{"formula": "trigonal Ba2Pd12Sn7", "sg": "P-3", "xc": "r²SCAN", "Ba 5d projected DOS at the Fermi level (states/eV per Ba atom)": 0.59, "Pd 4d projected DOS at the Fermi level (states/eV per Pd atom)": 0.28, "Sn 5s projected DOS at the Fermi level (states/eV per Sn atom)": 0.081, "Sn 5p projected DOS at the Fermi level (states/eV per Sn atom)": 0.62}
{"formula": "C15 CaRh2", "xc": "r²SCAN", "Ca 3d projected DOS at the Fermi level (states/eV per Ca atom)": 0.12, "Rh 4d projected DOS at the Fermi level (states/eV per Rh atom)": 1.54}
{"formula": "orthorhombic Y3CuS2", "sg": "Immm", "xc": "r²SCAN", "Y 4d projected DOS at the Fermi level (states/eV per Y atom)": 1.03, "Cu 3d projected DOS at the Fermi level (states/eV per Cu atom)": 0.11, "S 3p projected DOS at the Fermi level (states/eV per S atom)": 0.087}
{"formula": "tetragonal SrRhIrGe2", "sg": "P4/nmm", "xc": "r²SCAN", "Sr 4d projected DOS at the Fermi level (states/eV per Sr atom)": 0.37, "Rh 4d projected DOS at the Fermi level (states/eV per Rh atom)": 0.36, "Ir 5d projected DOS at the Fermi level (states/eV per Ir atom)": 0.53, "Ge 4s projected DOS at the Fermi level (states/eV per Ge atom)": 0.043, "Ge 4p projected DOS at the Fermi level (states/eV per Ge atom)": 0.40}
{"formula": "PbSe", "sg": "Pm-3m", "xc": "r²SCAN+rVV10", "Pb 6s projected DOS at the Fermi level (states/eV per Pb atom)": 0.053, "Pb 6p projected DOS at the Fermi level (states/eV per Pb atom)": 0.12, "Se 4p projected DOS at the Fermi level (states/eV per Se atom)": 0.43}
{"formula": "tetragonal HfPd12In3", "sg": "P4/mmm", "xc": "r²SCAN", "Hf 5d projected DOS at the Fermi level (states/eV per Hf atom)": 0.38, "Pd 4d projected DOS at the Fermi level (states/eV per Pd atom)": 0.54, "In 5s projected DOS at the Fermi level (states/eV per In atom)": 0.16, "In 5p projected DOS at the Fermi level (states/eV per In atom)": 0.15}
{"formula": "EuZn", "sg": "Pm-3m", "xc": "r²SCAN", "Eu 5d projected DOS at the Fermi level (states/eV per Eu atom)": 0.62, "Eu 4f projected DOS at the Fermi level (states/eV per Eu atom)": 0.51, "Zn 3d projected DOS at the Fermi level (states/eV per Zn atom)": 0.006}
{"formula": "monoclinic Sc4BiPSe2", "sg": "P2/m", "xc": "r²SCAN", "Sc 3d projected DOS at the Fermi level (states/eV per Sc atom)": 0.80, "Bi 6s projected DOS at the Fermi level (states/eV per Bi atom)": 0.004, "Bi 6p projected DOS at the Fermi level (states/eV per Bi atom)": 0.12, "P 3p projected DOS at the Fermi level (states/eV per P atom)": 0.053, "Se 4p projected DOS at the Fermi level (states/eV per Se atom)": 0.069}
{"formula": "tetragonal MgAu2Al", "sg": "P4/mmm", "xc": "r²SCAN", "Au 5d projected DOS at the Fermi level (states/eV per Au atom)": 0.058, "Al 3p projected DOS at the Fermi level (states/eV per Al atom)": 0.30}
{"formula": "orthorhombic FeCoNi3", "sg": "Cmcm", "xc": "r²SCAN", "Fe 3d projected DOS at the Fermi level (states/eV per Fe atom)": 0.33, "Co 3d projected DOS at the Fermi level (states/eV per Co atom)": 0.91, "Ni 3d projected DOS at the Fermi level (states/eV per Ni atom)": 0.42}
{"formula": "monoclinic BiGeTe3", "sg": "C2/m", "xc": "r²SCAN+rVV10", "Bi 6s projected DOS at the Fermi level (states/eV per Bi atom)": 0.006, "Bi 6p projected DOS at the Fermi level (states/eV per Bi atom)": 0.019, "Ge 4s projected DOS at the Fermi level (states/eV per Ge atom)": 0.030, "Ge 4p projected DOS at the Fermi level (states/eV per Ge atom)": 0.015, "Te 5s projected DOS at the Fermi level (states/eV per Te atom)": 0.002, "Te 5p projected DOS at the Fermi level (states/eV per Te atom)": 0.059}
{"formula": "tetragonal Sc5Ir4Zn", "sg": "P4/mmm", "xc": "r²SCAN", "Sc 3d projected DOS at the Fermi level (states/eV per Sc atom)": 0.19, "Ir 5d projected DOS at the Fermi level (states/eV per Ir atom)": 0.094, "Zn 3d projected DOS at the Fermi level (states/eV per Zn atom)": 0.010}
{"formula": "cubic NiZnSn", "sg": "F-43m", "xc": "r²SCAN", "Ni 3d projected DOS at the Fermi level (states/eV per Ni atom)": 0.44, "Zn 3d projected DOS at the Fermi level (states/eV per Zn atom)": 0.013, "Sn 5s projected DOS at the Fermi level (states/eV per Sn atom)": 0.055, "Sn 5p projected DOS at the Fermi level (states/eV per Sn atom)": 0.50}
{"formula": "MgRu2Si", "sg": "Fm-3m", "xc": "r²SCAN", "Ru 4d projected DOS at the Fermi level (states/eV per Ru atom)": 1.39, "Si 3p projected DOS at the Fermi level (states/eV per Si atom)": 0.17}
{"formula": "Mg2Hf3Zn2", "sg": "Cmmm", "xc": "r²SCAN", "Hf 5d projected DOS at the Fermi level (states/eV per Hf atom)": 0.89, "Zn 3d projected DOS at the Fermi level (states/eV per Zn atom)": 0.008}
{"formula": "hexagonal ZrCu2Zn", "sg": "P6_3/mmc", "xc": "r²SCAN", "Zr 4d projected DOS at the Fermi level (states/eV per Zr atom)": 1.19, "Cu 3d projected DOS at the Fermi level (states/eV per Cu atom)": 0.13, "Zn 3d projected DOS at the Fermi level (states/eV per Zn atom)": 0.011}
{"formula": "hexagonal LaNi3Au2", "sg": "P6/mmm", "xc": "r²SCAN", "La 5d projected DOS at the Fermi level (states/eV per La atom)": 0.32, "La 4f projected DOS at the Fermi level (states/eV per La atom)": 0.033, "Ni 3d projected DOS at the Fermi level (states/eV per Ni atom)": 1.03, "Au 5d projected DOS at the Fermi level (states/eV per Au atom)": 0.11}
{"formula": "orthorhombic La11Ni4In9", "sg": "Cmmm", "xc": "r²SCAN", "La 5d projected DOS at the Fermi level (states/eV per La atom)": 0.74, "La 4f projected DOS at the Fermi level (states/eV per La atom)": 0.084, "Ni 3d projected DOS at the Fermi level (states/eV per Ni atom)": 0.26, "In 5s projected DOS at the Fermi level (states/eV per In atom)": 0.027, "In 5p projected DOS at the Fermi level (states/eV per In atom)": 0.36}
{"formula": "LaPd2", "sg": "P6/mmm", "xc": "r²SCAN", "La 5d projected DOS at the Fermi level (states/eV per La atom)": 0.49, "La 4f projected DOS at the Fermi level (states/eV per La atom)": 0.060, "Pd 4d projected DOS at the Fermi level (states/eV per Pd atom)": 0.31}
{"formula": "LaRh3Bi", "sg": "Imma", "xc": "r²SCAN", "La 5d projected DOS at the Fermi level (states/eV per La atom)": 0.17, "La 4f projected DOS at the Fermi level (states/eV per La atom)": 0.029, "Rh 4d projected DOS at the Fermi level (states/eV per Rh atom)": 0.54, "Bi 6s projected DOS at the Fermi level (states/eV per Bi atom)": 0.025, "Bi 6p projected DOS at the Fermi level (states/eV per Bi atom)": 0.19}
{"formula": "PdPt4Sb2", "sg": "P4/mmm", "xc": "r²SCAN", "Pd 4d projected DOS at the Fermi level (states/eV per Pd atom)": 0.39, "Pt 5d projected DOS at the Fermi level (states/eV per Pt atom)": 0.33, "Sb 5s projected DOS at the Fermi level (states/eV per Sb atom)": 0.15, "Sb 5p projected DOS at the Fermi level (states/eV per Sb atom)": 0.31}
{"formula": "monoclinic W3Al2GeSi3", "sg": "C2", "xc": "r²SCAN", "W 5d projected DOS at the Fermi level (states/eV per W atom)": 0.93, "Al 3p projected DOS at the Fermi level (states/eV per Al atom)": 0.10, "Ge 4s projected DOS at the Fermi level (states/eV per Ge atom)": 0.015, "Ge 4p projected DOS at the Fermi level (states/eV per Ge atom)": 0.11, "Si 3p projected DOS at the Fermi level (states/eV per Si atom)": 0.081}
{"formula": "monoclinic Na3Pu2VSe6", "sg": "C2/m", "xc": "r²SCAN", "Pu 6d projected DOS at the Fermi level (states/eV per Pu atom)": 0.036, "Pu 5f projected DOS at the Fermi level (states/eV per Pu atom)": 0.58, "V 3d projected DOS at the Fermi level (states/eV per V atom)": 0.48, "Se 4p projected DOS at the Fermi level (states/eV per Se atom)": 0.053}
{"formula": "MgIn5Sn2", "sg": "Pbam", "xc": "r²SCAN", "In 5s projected DOS at the Fermi level (states/eV per In atom)": 0.15, "In 5p projected DOS at the Fermi level (states/eV per In atom)": 0.29, "Sn 5s projected DOS at the Fermi level (states/eV per Sn atom)": 0.081, "Sn 5p projected DOS at the Fermi level (states/eV per Sn atom)": 0.51}